We ran r2SCAN meta-GGA on CuReO4Cl in Pmmn and found that its conventional cell volume is 228.8 Å³, its number of atoms in the cell is 14 and its volume per atom is 16.34 Å³.

When AlSb in F-43m is calculated with MS2, the unit-cell volume (Z = 4) is 234.1 Å³.